Computed values

| compound | symmetry | method | result |
|---|---|---|---|
| Ruddlesden-Popper Ba2ZrO4 | I4/mmm | DFT (r2SCAN) | electron-phonon contribution to the band gap temperature coefficient at 300 K (fixed lattice) -0.40 meV/K; band gap ZPR at fixed lattice parameters -433 meV; electron-phonon renormalization of the band gap at 300 K (fixed lattice) -488 meV |
| diamond cubic Si | Fd-3m | DFT (r2SCAN) | implicit (volume expansion) part of the temperature derivative of the energy gap at 300 K 0.01 meV/K; lattice expansion contribution to the zero-point renormalization of the band gap 9 meV; implicit (lattice dilation) shift of E$_{g}$ at 300 K from its static-lattice value 9 meV |
| Mg3WN4 | Pmn21 | DFT (r2SCAN) | implicit (volume expansion) part of the temperature derivative of the energy gap at 300 K -0.04 meV/K; lattice expansion contribution to the zero-point renormalization of the band gap -23 meV; implicit (lattice dilation) shift of E$_{g}$ at 300 K from its static-lattice value -27 meV |
| ordered Mg$_{0.5}$Cd$_{0.5}$Te | R3m, no. 160 | DFT (r2SCAN) | implicit (volume expansion) part of the temperature derivative of the energy gap at 300 K -0.07 meV/K; lattice expansion contribution to the zero-point renormalization of the band gap -15 meV; implicit (lattice dilation) shift of E$_{g}$ at 300 K from its static-lattice value -26 meV |
| Sr2MgGe2O7 | P-421m | DFT (r2SCAN) | electron-phonon contribution to the band gap temperature coefficient at 300 K (fixed lattice) -1.28 meV/K; band gap ZPR at fixed lattice parameters -712 meV; electron-phonon renormalization of the band gap at 300 K (fixed lattice) -957 meV |
| ordered Ga$_{0.75}$Al$_{0.25}$N | P$\bar{4}$3m, no. 215 | DFT (r2SCAN) | temperature coefficient of the band gap at 300 K -0.40 meV/K; band gap ZPR -287 meV; total bandgap shift (zero-point + thermal) at 300 K -347 meV; temperature-induced bandgap shift from 0 K to 300 K -60 meV; mean ε$_{∞}$ 5.10 |
| CdZn3Te4 | P-43m | DFT (r2SCAN) | temperature coefficient of the band gap at 300 K -0.38 meV/K; band gap ZPR -52 meV; total bandgap shift (zero-point + thermal) at 300 K -138 meV; temperature-induced bandgap shift from 0 K to 300 K -86 meV; mean ε$_{∞}$ 7.80 |
| ordered CdTe$_{0.25}$Se$_{0.75}$ | Pmm2, no. 25 | DFT (r2SCAN) | temperature coefficient of the band gap at 300 K -0.37 meV/K; band gap ZPR -56 meV; total bandgap shift (zero-point + thermal) at 300 K -143 meV; temperature-induced bandgap shift from 0 K to 300 K -87 meV; mean ε$_{∞}$ 6.90 |